DFT results

[MACE-MPA-0+D3(BJ) (machine-learned potential)] YGa3O6 (R3, no. 146): volume of the unit cell (hexagonal axes) = 326.0 Å³, number of atoms in the cell = 30